Simulation summary

When orthorhombic black phosphorus is calculated with r2SCAN + SOC (remark: The undoped crystal's own electrons and holes change the coefficient by 10 μV/K or more up to 10¹⁹ per cm³ at 300 K, up to 10¹⁹ at 600 K and up to 10²⁰ at 900 K, and the second set's often at heavier doping and lower temperature too. Those values, of which some even have their sign reversed, hang on the gap, and on giving electrons and holes the same relaxation time. r2SCAN can close a real gap. HSE06 gives these bands a gap of 0.41 eV), the intrinsic c-axis thermopower at room temperature is 11 uV/K, the intrinsic c-axis thermopower at 600 K is 9 uV/K and the intrinsic c-axis thermopower at 900 K is -3 uV/K. When LuIrSi (Pnma) is calculated with r2SCAN + SOC (remark: The undoped crystal's own electrons and holes change the coefficient by 10 μV/K or more up to 10²¹ per cm³ at 300 K, up to 10²¹ at 600 K and up to 10²¹ at 900 K, and the second set's often at heavier doping and lower temperature too. Those values, of which some even have their sign reversed, hang on the overlap, and on giving electrons and holes the same relaxation time. HSE06 gives these bands no gap), the intrinsic c-axis thermopower at room temperature is 14 uV/K, the intrinsic c-axis thermopower at 600 K is 20 uV/K and the intrinsic c-axis thermopower at 900 K is 21 uV/K.